Simulation summary

| Crystal | Symmetry | System | Functional | Remark | Result |
|---|---|---|---|---|---|
| Zr6CuO | P-1, #2 | - | r²SCAN | - | plasma frequency ωp 2.70 eV; square root of the mean-square Fermi velocity 2.62 ×10⁵ m/s; product of resistivity and mean free path 19.1 ×10⁻¹⁶ Ω m²; smallest principal plasma frequency 2.16 eV; highest plasma frequency ωp in any direction 2.98 eV; best-axis ρλ 15.5 ×10⁻¹⁶ Ω m² |
| NbMoCo6 | P-6m2 | - | LAK | doubtful: it includes the strain energy of another functional's geometry | E_form 0.34 eV/atom |
| Rh3Al | I4/mmm, #139 | (100) surface, 5.7-Å-thick slab | r²SCAN | - | computed energy band gap 0.00 eV |
| ZrNbO4F | P2221 | - | r²SCAN | signs depend on the cell's orientation | Pockels tensor component r63 -4.00 pm/V; Pockels tensor component r52 0.53 pm/V; Pockels tensor component r41 -0.43 pm/V |
| LiMnH4P4O14 | P-1, #2 | - | HSE06 | - | maximum absolute site-projected moment within Mn spheres 3.31 μ_B |
| Fe3Rh2Pt3 | Immm | - | r²SCAN+SOC | - | anisotropy constant K 7.31 MJ/m³; anisotropy energy E_ani 1.7 meV per magnetic atom; anisotropy field 14 T; magnetic hardness parameter 2.37; BH_max limit 326 kJ/m³; spin contribution to the magnetization 1.28 T |
| LaNbPO | P4/nmm, #129 | - | r²SCAN | - | partial DOS of La 5d states at EF per eV and La atom 0.12; partial DOS of La 4f states at EF per eV and La atom 0.043; partial DOS of Nb 4d states at EF per eV and Nb atom 1.20; partial DOS of P 3p states at EF per eV and P atom 0.36; partial DOS of O 2p states at EF per eV and O atom 0.028 |
| LaAg2Al2 | I4/mmm, #139 | (100) surface, 4.5-Å-thick slab | r²SCAN | - | density of states within about 0.2 eV of the Fermi energy 0.874 states/eV per atom |
| hafnium zirconate | Pc, #7 | Y_Hf-Sc_Hf, ordered alloy | HSE06 | the host may rearrange around Sc_Hf–Y_Hf(+2); the host may rearrange around Sc_Hf–Y_Hf(+1) | double donor level (2+/+) above Ev 0.43 eV; double donor level (2+/+) below Ec 5.16 eV |
| Cu2GeTe2Se | Imm2 | - | r²SCAN+rVV10 | - | absorption cross section per particle volume (C_abs/V) for a small sphere immersed in water, 400 to 700 nm 11 μm²/μm³; absorption cross section per particle volume (C_abs/V) for a small sphere immersed in water, 700 to 1350 nm 8.0 μm²/μm³ |
| C4H14F5N2Sc | Ibam, #72 | - | r²SCAN+rVV10 | - | N–H nearest-neighbor distance 1.02 angstrom; H–C nearest-neighbor distance 1.09 angstrom; H–F nearest-neighbor distance 1.62 angstrom; Sc–F nearest-neighbor distance 2.00 angstrom |
| GaN–Ge0.4Hf0.6O2 interface | - | - | r²SCAN with hybrid band edges | a learned potential made the glass; this method failed a lab check: barrier for electrons | conduction band offset of Ge0.4Hf0.6O2 with respect to GaN 1.644 eV |